compound, space group, system, functional, result
B3RuV, Cmcm, -, r2SCAN, energy above hull 57 meV/atom; cohesive energy 6.46 eV/atom; states at Fermi level 0.47 per eV per atom; unenhanced Sommerfeld coefficient 5.55 mJ/(mol K²); density 7.13 g/cm³
Mo2Co5Rh, Amm2, -, PBEsol+DMFT, electronic heat capacity coefficient γ 33.800 mJ/(mol K²)
CNTaTi3, Imm2, -, PBEsol+DMFT, electronic heat capacity coefficient γ 7.272 mJ/(mol K²)
Ba2Pd3Sr2, C2/m, -, r2SCAN, energy above hull 78 meV/atom; cohesive energy 3.32 eV/atom; states at Fermi level 0.34 per eV per atom; unenhanced Sommerfeld coefficient 5.67 mJ/(mol K²); density 5.46 g/cm³
Ba2La4As3O2, I4/mmm, -, r²SCAN+rVV10, energy above hull 39 meV/atom; cohesive energy 5.38 eV/atom; states at Fermi level 0.28 per eV per atom; unenhanced Sommerfeld coefficient 7.4 mJ/(mol K²); density 6.04 g/cm³
Al2CuW, P4/mmm, -, r2SCAN, lowest optical phonon at the zone centre (negative if imaginary) 141.6 cm⁻¹; mean linear thermal expansion coefficient at 300 K 9.741 10⁻⁶/K; mean Grüneisen parameter at 300 K 1.878; heat capacity at constant pressure at 300 K 92.68 J/(mol K); entropy at 298.15 K 118.28 J/(mol K)
F9Na2Rb3Sc, P-3m1, -, r2SCAN, energy above hull 39 meV/atom; cohesive energy 4.24 eV/atom; states at Fermi level 0.28 per eV per atom; unenhanced Sommerfeld coefficient 9.9 mJ/(mol K²); density 3.58 g/cm³
Sc4VRu5, P4/mmm, -, r2SCAN, energy above hull 11 meV/atom; cohesive energy 5.77 eV/atom; states at Fermi level 0.51 per eV per atom; unenhanced Sommerfeld coefficient 12.0 mJ/(mol K²); density 7.81 g/cm³
SSb2, P-3m1, -, r²SCAN+rVV10, energy above hull 66 meV/atom; cohesive energy 3.00 eV/atom; states at Fermi level 0.04 per eV per atom; unenhanced Sommerfeld coefficient 0.30 mJ/(mol K²); density 5.57 g/cm³; formation energy with spin-orbit coupling -0.106 eV/atom
L12 TiCo3, Pm-3m, -, PBEsol+DMFT, electronic heat capacity coefficient γ 22.744 mJ/(mol K²)
Mo2Ti, Fmmm, -, r2SCAN, lowest optical phonon at the zone centre (negative if imaginary) 159.1 cm⁻¹; mean linear thermal expansion coefficient at 300 K 5.983 10⁻⁶/K; mean Grüneisen parameter at 300 K 1.493; heat capacity at constant pressure at 300 K 71.94 J/(mol K); entropy at 298.15 K 87.00 J/(mol K)
MgNNi, P4/mmm, "(1 1 0)-oriented surface, 6.6 Å thick film", PBEsol+DMFT, electronic heat capacity coefficient γ 8.310 mJ/(mol K²)
AgAu4Ca2Si3, P-4m2, -, r2SCAN, energy above hull 59 meV/atom; cohesive energy 3.92 eV/atom; states at Fermi level 0.34 per eV per atom; unenhanced Sommerfeld coefficient 8.0 mJ/(mol K²); density 8.94 g/cm³; formation energy with spin-orbit coupling -0.472 eV/atom
Rh6SnTi5, Immm, -, r2SCAN, energy above hull 32 meV/atom; cohesive energy 5.73 eV/atom; states at Fermi level 0.50 per eV per atom; unenhanced Sommerfeld coefficient 14.3 mJ/(mol K²); density 8.97 g/cm³; formation energy with spin-orbit coupling -0.780 eV/atom
MgNb4O10, P1, -, r2SCAN, vibrational entropy (50 K) 10 J/(mol K); vibrational entropy (100 K) 50 J/(mol K); vibrational entropy (200 K) 156 J/(mol K); vibrational entropy (298 K) 256 J/(mol K); vibrational entropy (600 K) 477 J/(mol K); vibrational entropy (1000 K) 658 J/(mol K)
Co2La2Mg3, C2/m, "(1 0 0)-oriented surface, 14.9 Å thick film", PBEsol+DMFT, electronic heat capacity coefficient γ 25.256 mJ/(mol K²)